Computed values

r²SCAN predicts that Gd₂SiB [#38] has an average volume per atom of 19.7 Å³/atom.